First-principles data

DFT-LDA predicts that SnGe3 (space group P-4m2) has a cell volume V of 102.0 Å³ and a number of atoms in the cell of 4.
r²SCAN+rVV10 gives GeSb$_3$Te$_6$ (space group P2$_1$/m, no. 11) a unit-cell volume of 655.4 Å³ and a number of atoms in the cell of 20.
r²SCAN gives Ca$_{16}$Pd$_3$SnO$_{24}$ (space group P2/m, no. 10) a unit cell volume of 606.8 Å³, a number of atoms in the cell of 44 and a volume per atom of 13.79 Å³.
r²SCAN predicts that W$_2$RuAl$_3$ (space group P6$_3$/mmc, no. 194) has a cell volume (12 atoms) of 171.8 Å³ and a volume per atom of 14.32 Å³.
GGA-PBEsol predicts that In$_2$Ga$_2$Sb$_3$As (space group Pm, no. 6) has a volume of the unit cell of 240.0 Å³ and a number of formula units Z of 1.
r²SCAN predicts that CdHg$_2$ZnTeS$_3$ (space group Amm2, no. 38) has a unit cell volume of 421.7 Å³ and a number of formula units Z of 2.
GGA-PBEsol gives CsLaSi$_2$O$_6$ (space group P4/mmm, no. 123) a unit cell volume (10 atoms) of 107.3 Å³.
MACE-MPA-0 (machine-learned potential) gives KNaBeGeCl$_6$ (space group R3, no. 146) a volume of the unit cell (hexagonal axes) of 896.7 Å³ and a number of atoms in the cell of 30.
r²SCAN gives Ba$_2$NiN$_2$ (space group I4/mmm, no. 139) a unit cell volume of 214.7 Å³, a number of formula units Z of 2 and a volume per atom of 21.47 Å³.
PET-OMAD-S (machine-learned potential) predicts that TaNbN2 (space group Pm) has a cell volume of 135.5 Å³, a number of formula units Z of 3 and a volume per atom of 11.29 Å³.
HSE predicts that NbNi$_6$Sn (space group P4/mmm, no. 123) has a cell volume V of 97.86 Å³ and a number of formula units Z of 1.
HSE06+D3(BJ) predicts that TiNbMo2S8 (space group P-6m2) has a unit-cell volume of 207.1 Å³ and a number of atoms in the cell of 12.
SevenNet-0 (machine-learned potential) predicts that KAg$_3$HgC$_6$N$_6$ (space group P312, no. 149) has a cell volume V of 370.1 Å³, a number of formula units Z of 1 and a volume per atom of 21.77 Å³.
Stillinger-Weber (force field) gives Zn3SeTe2 (space group P3m1) a unit cell volume (Z = 1) of 158.9 Å³ and a volume per atom of 26.49 Å³.
PET-OMAD-S (machine-learned potential) predicts that Ge6SiC (space group P3m1) has a cell volume (Z = 1) of 156.2 Å³.
r²SCAN gives Sr$_2$MnZrO$_6$ (space group C2/m, no. 12) a volume of the conventional unit cell of 247.0 Å³ and a number of atoms in the cell of 20.
r²SCAN predicts that Nb$_2$NiRh (space group P4/mmm, no. 123) has a unit cell volume of 59.36 Å³ and a number of atoms in the cell of 4.
r²SCAN+rVV10 gives BaCu4S3 (space group Cmcm) a cell volume (Z = 4) of 571.2 Å³.
SevenNet-0 (machine-learned potential) gives 2H-LiTaSe2 (space group P63/mmc) a unit cell volume of 147.8 Å³ and a number of formula units Z of 2.
GGA-PBEsol gives IrWO$_5$ (space group Amm2, no. 38) a unit cell volume (14 atoms) of 181.1 Å³.
MACE-MPA-0 (machine-learned potential) gives CrTaC2 (space group P4/mmm) a unit cell volume (4 atoms) of 40.04 Å³ and a volume per atom of 10.01 Å³.
GGA-PBEsol predicts that SnAlAsSe (space group P4/mmm, no. 123) has a conventional cell volume of 87.95 Å³ and a number of atoms in the cell of 4.
MACE-MPA-0 (machine-learned potential) gives PrAgO (space group P4/nmm, no. 129) a unit-cell volume (Z = 2) of 125.7 Å³.
HSE gives Sc4Mn4Si3Ge (space group Pm) a volume of the unit cell of 212.1 Å³ and a number of atoms in the cell of 12.
GGA-PBEsol predicts that ZnMg$_4$Se$_2$Te$_3$ (space group C2/m, no. 12) has a volume of the conventional unit cell (20 atoms) of 467.7 Å³.
PET-OMAD-S (machine-learned potential) predicts that ordered Sc$_{0.75}$In$_{0.25}$N (space group I4/mmm, no. 139) has a unit cell volume of 184.1 Å³, a number of atoms in the cell of 16 and a volume per atom of 11.51 Å³.
r²SCAN+rVV10 predicts that CsScS$_2$ (space group I$\bar{4}$2d, no. 122) has a unit-cell volume of 524.2 Å³, a number of atoms in the cell of 16 and a volume per atom of 32.76 Å³.
rVV10 gives C20H14P2O2 (space group P-1) a unit cell volume (76 atoms) of 773.0 Å³ and a volume per atom of 10.17 Å³.
MACE-MPA-0 (machine-learned potential) gives CsRbPdH$_2$ (space group Cmcm, no. 63) a unit cell volume (Z = 4) of 517.9 Å³.
r²SCAN predicts that Cs2HgSe (space group Fm-3m) has a unit cell volume (16 atoms) of 644.4 Å³ and a volume per atom of 40.28 Å³.
r²SCAN+rVV10 predicts that Mg$_2$Zn$_3$Te$_5$ (space group Imm2, no. 44) has a unit cell volume of 602.8 Å³ and a number of formula units Z of 2.
r²SCAN predicts that NiCu (space group C2/m, no. 12) has a volume of the unit cell (4 atoms) of 43.37 Å³ and a volume per atom of 10.84 Å³.